Simulation summary

orthorhombic Al₄PAsSb₂ in #38
functional: PBEsol
hole mass (harmonic mean over directions): 0.213 m_e
shear modulus (Hill average): 34.57 GPa
Young's modulus (Hill average): 87.96 GPa
highest zone-centre vibration of the computed cell: 373.3 cm⁻¹
Poisson's ratio (Hill average): 0.272
Vickers hardness (empirical estimate): 5.219 GPa

trigonal LiYZn₂S₄ in #164
functional: r2SCAN+rVV10
net moment: 0.00 μB per atom